Compound	Space group	System	Functional	Remark	Result
AlAsGaP	R3m	neutral vacancy on the Ga sublattice, in the gallium-rich limit	DFT-r2SCAN	-	formation energy before relaxation 4.88 eV
F₃Y	P6₃/m	Cu interstitial	r2SCAN with HSE06 band edges	further charges may be stable	zero-phonon line for electron capture in charge state +2 6.56 eV; Franck–Condon relaxation energy on electron trapping by the +2 charge state 1.91 eV; mean energy of the phonons coupled to electron capture by a center of charge +2 46 meV; lower bound on the Huang–Rhys factor S for electron capture in charge state +2 41.9; emission maximum assuming radiative electron capture by a center of charge +2 4.65 eV
Al₂H₄O₉Si₂	Cc	-	r2SCAN+rVV10	-	stiffness coefficient c44 3.9 GPa; stiffness coefficient c55 4.3 GPa; stiffness coefficient c66 69.9 GPa; stiffness coefficient c15 3.4 GPa; stiffness coefficient c25 3.3 GPa; stiffness coefficient c35 -5.0 GPa
Al₂Li₃Pd₃	R3m	-	DFT-r2SCAN	-	Pd 4d projected DOS at the Fermi level (states/eV per Pd atom) 0.20; Al 3p projected DOS at the Fermi level (states/eV per Al atom) 0.66